| Crystal | Symmetry | Functional | Result |
|---|---|---|---|
| Tl3PbMn2Cl9 | P-3m1 | r2SCAN+U+rVV10 | Mn 3d orbital occupancy per atom 5.2; occupied Mn 3d band center relative to the valence band maximum -2.81 eV; Cl 3p orbital occupancy per atom 5.6; occupied Cl 3p band center relative to the valence band maximum -2.25 eV |
| Cs2InVI6 | C2/m | r2SCAN+U+rVV10 | Cs 5p orbital occupancy per atom 6.0; occupied Cs 5p band center relative to the valence band maximum -8.33 eV; In 5s orbital occupancy per atom 1.8; occupied In 5s band center relative to the valence band maximum -3.08 eV; In 5p orbital occupancy per atom 1.2; V 3d orbital occupancy per atom 3.6 |
| MgRh2Ge | #225 | r2SCAN | Rh 4d orbital occupancy per atom 8.6; occupied Rh 4d band center relative to the Fermi level -3.24 eV; Ge 4s orbital occupancy per atom 1.4; occupied Ge 4s band center relative to the Fermi level -10.37 eV; Ge 4p orbital occupancy per atom 3.0; occupied Ge 4p band center relative to the Fermi level -5.00 eV |
| Hf6Zn5In | #71 | r2SCAN | Hf 5d orbital occupancy per atom 3.5; occupied Hf 5d band center relative to the Fermi level -1.90 eV; Zn 3d orbital occupancy per atom 9.9; occupied Zn 3d band center relative to the Fermi level -7.35 eV; In 5s orbital occupancy per atom 1.1; occupied In 5s band center relative to the Fermi level -6.59 eV |
| Sc3HfC2Se2 | #156 | r2SCAN | Sc 3d orbital occupancy per atom 1.8; occupied Sc 3d band center relative to the Fermi level -3.09 eV; Hf 5d orbital occupancy per atom 2.8; C 2p orbital occupancy per atom 3.5; occupied C 2p band center relative to the Fermi level -2.63 eV; Se 4p orbital occupancy per atom 4.7 |
| Ni2BiTe | P-6m2 | r2SCAN | Te 5s orbital occupancy per atom 1.8; occupied Te 5s band center relative to the Fermi level -12.32 eV; Te 5p orbital occupancy per atom 4.3; occupied Te 5p band center relative to the Fermi level -4.39 eV |
| alpha-alane (AlH3) | - | r2SCAN | Al 3p orbital occupancy per atom 1.6; occupied Al 3p band center relative to the valence band maximum -3.12 eV; H 1s orbital occupancy per atom 1.2; occupied H 1s band center relative to the valence band maximum -2.61 eV |
| InHfF5 | #14 | r2SCAN | F 2p orbital occupancy per atom 5.6; occupied F 2p band center relative to the valence band maximum -4.39 eV |
| LaNiZnAl | #160 | r2SCAN | Zn 3d orbital occupancy per atom 9.9; occupied Zn 3d band center relative to the Fermi level -7.63 eV; Al 3p orbital occupancy per atom 2.7; occupied Al 3p band center relative to the Fermi level -2.65 eV |
| BaRhAs | #198 | r2SCAN+rVV10 | As 4p orbital occupancy per atom 4.0; occupied As 4p band center relative to the Fermi level -3.33 eV |
| La6InGa5 | #71 | r2SCAN | In 5p orbital occupancy per atom 1.8; occupied In 5p band center relative to the Fermi level -1.51 eV; Ga 4s orbital occupancy per atom 1.2; occupied Ga 4s band center relative to the Fermi level -5.86 eV; Ga 4p orbital occupancy per atom 1.9; occupied Ga 4p band center relative to the Fermi level -1.40 eV |
| Sr3MgIr2O9 | #164 | r2SCAN | Ir 5d orbital occupancy per atom 6.3; occupied Ir 5d band center relative to the Fermi level -4.97 eV; O 2p orbital occupancy per atom 5.1; occupied O 2p band center relative to the Fermi level -3.90 eV |
| MnN | #59 | r2SCAN | Mn 3d orbital occupancy per atom 5.2; occupied Mn 3d band center relative to the Fermi level -3.22 eV; N 2p orbital occupancy per atom 4.3; occupied N 2p band center relative to the Fermi level -4.69 eV |
| Y6Ir2Sn | #71 | r2SCAN | Sn 5p orbital occupancy per atom 3.2; occupied Sn 5p band center relative to the Fermi level -2.39 eV |
| Ga2TiF6 | P-3m1 | r2SCAN+U+rVV10 | F 2p orbital occupancy per atom 5.5; occupied F 2p band center relative to the valence band maximum -6.25 eV |
| Zr3Bi2Te | #63 | r2SCAN | Zr 4d orbital occupancy per atom 3.2; occupied Zr 4d band center relative to the Fermi level -2.06 eV; Bi 6s orbital occupancy per atom 1.7; occupied Bi 6s band center relative to the Fermi level -11.35 eV; Bi 6p orbital occupancy per atom 3.5; occupied Bi 6p band center relative to the Fermi level -3.08 eV |